We ran DFT-r2SCAN on Y2Cu2GeSi in P-6m2, #187 and found that its compression modulus is 99 GPa.
When Mg2PtGe in P21/m is calculated with DFT-r2SCAN, the compression modulus is 80 GPa.
We ran DFT-r2SCAN on Os7B3 in P63mc and found that its compression modulus is 366 GPa.
When LiRhCuSb in P4/nmm is calculated with DFT-PBEsol, the compression modulus is 119 GPa.
We ran DFT-r2SCAN on Zr2ZnC in Cmcm, #63 and found that its compression modulus is 134 GPa.
When NaLiMgSnSe4 in P21, #4 is calculated with r2SCAN+rVV10, the compression modulus is 31 GPa.
When HfZrZn2Ga2 in P-3m1 is calculated with DFT-r2SCAN, the compression modulus is 125 GPa.
When Pb2Sn3HgS6 in Cm, #8 is calculated with SevenNet-l3i5 (machine-learned potential), the compression modulus is 29 GPa.
We ran r2SCAN+rVV10 on SnC2O4 in C2/c, #15 and found that its compression modulus is 21 GPa.
When ZrAuGa in P63mc, #186 is calculated with PET-OMat-S (machine-learned potential), the compression modulus is 118 GPa.
We ran DFT-r2SCAN on SrAg5Al2 in Immm, #71 and found that its compression modulus is 67 GPa.
We ran DFT-r2SCAN on Ta2Cr3Ge in P63/mmc, #194 and found that its compression modulus is 246 GPa.
When Mg3Ti2TaN6 in C2/m, #12 is calculated with DFT-r2SCAN, the compression modulus is 221 GPa.
When Mg2Pd6BP in P-1, #2 is calculated with DFT-r2SCAN, the compression modulus is 130 GPa.
When Mn2Fe8O5(PO4)5 in C2/c, #15 is calculated with r2SCAN+U, the compression modulus is 154 GPa.
When YBi2O4Te in P4/mmm, #123 is calculated with DFT-r2SCAN, the compression modulus is 67 GPa.
We ran DFT-r2SCAN on ZrCo2Al5 in I4/mmm, #139 and found that its compression modulus is 132 GPa.
When NiSbO4 in Cmmm is calculated with DFT-r2SCAN, the compression modulus is 200 GPa.
We ran DFT-r2SCAN on Rb2Zr3OF12 in R-3m, #166 and found that its compression modulus is 63 GPa.
We ran DFT-r2SCAN on Ti8In4CN3 in P-3m1, #164 and found that its compression modulus is 144 GPa.
We ran GFN1-xTB (tight binding) on VRh7 in Fm-3m, #225 and found that its compression modulus is 195 GPa.
We ran DFT-r2SCAN on La2PdZn3Ga4 in P-4m2, #115 and found that its compression modulus is 85 GPa.
When SnC7 in P-43m is calculated with vdW-DF-cx, the compression modulus is 271 GPa.
When Cd2GeS4 in I-4, #82 is calculated with PET-MAD-S 1.6 (machine-learned potential), the compression modulus is 37 GPa.